DFT results

The (011) surface of CoP [Pnma] was studied in r²SCAN, where its ΔE_H* (r2SCAN) equals -0.20 eV, its ΔE_O* (r2SCAN) equals 0.18 eV and its E$_{ads}$(H) − E$_{ads}$(O) (r2SCAN) equals -0.38 eV. The (311) surface of cubic Zn$_{3}$CuMg$_{2}$ [P4$_{3}$32, cubic] was studied in r²SCAN, where its ΔE_H* (r2SCAN) equals -0.25 eV, its CH$_{3}$ adsorption energy (r2SCAN) equals 0.64 eV and its atomic hydrogen adsorption energy minus CH$_{3}$ adsorption energy from the r²SCAN meta-GGA equals -0.90 eV. Within r²SCAN, the (001) surface of tetragonal TaTmGe [P4/nmm, tetragonal] is found to have a ΔE_H* (r2SCAN) of -0.63 eV, a ΔE_S* (r2SCAN) of -2.70 eV and an E$_{ads}$(H) − E$_{ads}$(S) (r2SCAN) of 2.07 eV.